Calculations on Cs2PuBr4F2 [#12] with r2SCAN+rVV10 yield a unit-cell volume of 579.4 Å³ and a number of formula units Z of 2.

With r2SCAN, we obtain for Y3N2 [R-3m] a unit-cell volume (hexagonal axes) of 277.7 Å³ and a number of atoms in the cell of 15.

Calculations on Ni3InGa2 intermetallic [#191] with r2SCAN yield a unit-cell volume of 88.68 Å³ and a number of atoms in the cell of 6.

With r2SCAN, we obtain for ZnHf(SO4)3 [R3c] a unit-cell volume (hexagonal axes) of 1487 Å³ and a number of formula units Z of 6.

With SG4, we obtain for Ta2AlGaB2 [Pm] a unit-cell volume (6 atoms) of 74.15 Å³ and a volume per atom of 12.36 Å³.

With HSE06, we obtain for K2NaNF6 [Fm-3m] a unit-cell volume of 530.9 Å³, a number of atoms in the cell of 40 and a volume per atom of 13.27 Å³.

With PBE, we obtain for LiPt7 intermetallic [#225] a unit-cell volume (32 atoms) of 485.8 Å³ and a volume per atom of 15.18 Å³.

Calculations on RuSF2 [#4] with r2SCAN+rVV10 yield a unit-cell volume of 1173 Å³ and a number of atoms in the cell of 80.

With LDA+U, we obtain for Ba2AgO2F [#166] a unit-cell volume (hexagonal axes) of 382.5 Å³, a number of atoms in the cell of 18 and a volume per atom of 21.25 Å³.

With PET-OMat-S (machine-learned potential), we obtain for Ti2PdNiZn2In2 [#115] a unit-cell volume of 128.9 Å³ and a number of formula units Z of 1.

Calculations on InAlF4 [Imma] with r2SCAN yield a unit-cell volume of 341.3 Å³ and a number of formula units Z of 4.

With MACE-MPA-0 (machine-learned potential), we obtain for the yttrium lead silicide Y2PbSi [#38] a unit-cell volume of 206.2 Å³, a number of atoms in the cell of 8 and a volume per atom of 25.77 Å³.

Calculations on Sr2NdN2Cl [#164] with vdW-DF-cx yield a unit-cell volume (6 atoms) of 121.6 Å³.

Calculations on In4AlN3Sb2 [#44] with HSE06 yield a unit-cell volume (Z = 2) of 417.5 Å³.

With r2SCAN, we obtain for the strontium cobalt nitride Sr3CoN3 [#176] a unit-cell volume (Z = 2) of 264.7 Å³.

With r2SCAN, we obtain for the palladium telluride PdTe3 [#166] a unit-cell volume (hexagonal axes) of 313.2 Å³ and a number of atoms in the cell of 12.

With SevenNet-l3i5 (machine-learned potential), we obtain for Fe2PdB2 [P4/mbm] a unit-cell volume (10 atoms) of 98.55 Å³.

Calculations on La3Tl [Pm-3m] with PBEsol yield a unit-cell volume of 122.7 Å³ and a number of formula units Z of 1.

Calculations on AlSb [F-43m] with PET-OMat-S (machine-learned potential) yield a unit-cell volume (8 atoms) of 241.8 Å³.

Calculations on the magnesium copper zinc selenide MgCuZn2Se4 [#121] with r2SCAN yield a unit-cell volume (Z = 2) of 367.9 Å³ and a volume per atom of 23.00 Å³.

With MACE-MPA-0 (machine-learned potential), we obtain for the magnesium gold indium germanide Mg3Au2In3Ge [#8] a unit-cell volume (Z = 2) of 401.2 Å³.

With r2SCANh, we obtain for DyNiSb [F-43m] a unit-cell volume of 249.6 Å³, a number of formula units Z of 4 and a volume per atom of 20.80 Å³.

Calculations on Co2Pt3Cu intermetallic [#123] with SevenNet-0 (machine-learned potential) yield a unit-cell volume (6 atoms) of 82.32 Å³ and a volume per atom of 13.72 Å³.

Calculations on ScInTeS5 [#1] with PET-MAD-S 1.6 (machine-learned potential) yield a unit-cell volume of 225.8 Å³, a number of formula units Z of 1 and a volume per atom of 28.23 Å³.

With PBEsol, we obtain for RuCuBe2 [P4/mmm] a unit-cell volume of 40.48 Å³ and a number of atoms in the cell of 4.

With PBE+U, we obtain for the strontium manganese molybdenum oxide Sr4Mn6MoO16 [#217] a unit-cell volume of 960.7 Å³ and a number of formula units Z of 2.

With r2SCAN, we obtain for Sc2PdIn intermetallic [#123] a unit-cell volume of 80.80 Å³, a number of atoms in the cell of 4 and a volume per atom of 20.20 Å³.

With r2SCAN+rVV10, we obtain for the cesium lithium praseodymium sulfide CsLiPr2S4 [#63] a unit-cell volume (32 atoms) of 865.9 Å³.

With r2SCAN, we obtain for HfGeS2 [#166] a unit-cell volume (hexagonal axes) of 266.6 Å³, a number of atoms in the cell of 12 and a volume per atom of 22.22 Å³.

With LDA, we obtain for ScAgCdAl [F-43m] a unit-cell volume (Z = 4) of 281.3 Å³.

With r2SCAN50, we obtain for the indium gallium arsenide In3GaAs4 [#38] a unit-cell volume of 437.9 Å³ and a number of formula units Z of 2.

With HSE06, we obtain for the titanium aluminum nitride TiAlN2 [#141] a unit-cell volume of 141.7 Å³ and a number of atoms in the cell of 16.